First-principles data

Se5 Ta1 Te3 W3 (space group No. 6)
functional: PBE+D3(BJ)
conventional cell volume: 262.4 Å³
number of atoms in the cell: 12

Bi4 Hf3 Ti2 (space group No. 12)
functional: r2SCAN meta-GGA
unit-cell volume: 418.3 Å³
number of atoms in the cell: 18

KGd2NbO6 (space group C2/m)
functional: r2SCAN meta-GGA
cell volume V (40 atoms): 574.8 Å³

Li2O (space group Fm-3m)
functional: WC
volume of the conventional unit cell: 98.72 Å³
number of atoms in the cell: 12

Cl4 W1 (space group No. 12)
functional: MS2
volume of the conventional unit cell (20 atoms): 517.8 Å³

Ta1 Te3 (space group No. 11)
functional: r²SCAN+rVV10
unit-cell volume: 226.2 Å³
number of atoms in the cell: 8

C4H8N2Te4 (space group No. 12)
functional: HSE06+D3(BJ)
conventional cell volume: 551.6 Å³
number of atoms in the cell: 36

Ag1 Al1 Cu1 Hf1 (space group No. 216)
functional: DFT-LDA
cell volume V: 248.0 Å³
number of atoms in the cell: 16

Al2 Ga1 N3 (space group No. 169)
functional: r2SCAN meta-GGA
unit cell volume: 386.3 Å³
number of formula units Z: 6
volume per atom: 10.73 Å³

Co8 Cu1 Ni1 Ti2 (space group No. 115)
functional: PET-OMat-S (machine-learned potential)
cell volume V: 143.8 Å³
number of formula units Z: 1
volume per atom: 11.98 Å³

K1 Mo3 Te3 (space group No. 176)
functional: r²SCAN+rVV10
unit cell volume: 369.0 Å³
number of formula units Z: 2

Ti10AlGa (space group C2/m)
functional: HSE06 hybrid DFT
unit cell volume (24 atoms): 400.3 Å³
volume per atom: 16.68 Å³

Ge1 Pt2 Sn1 (space group No. 43)
functional: DFT (PBEsol)
cell volume V: 1175 Å³
number of formula units Z: 16
volume per atom: 18.36 Å³

PtCu2Al (space group F-43m)
functional: LAK
unit cell volume (Z = 4): 216.7 Å³

Ca2 Hg1 Te4 Zn1 (space group No. 121)
functional: r2SCAN meta-GGA
conventional cell volume: 604.0 Å³
number of formula units Z: 2
volume per atom: 37.75 Å³

Ba2TiSnO6 (space group Amm2)
functional: DFT (PBE)
conventional cell volume (Z = 2): 283.7 Å³
volume per atom: 14.18 Å³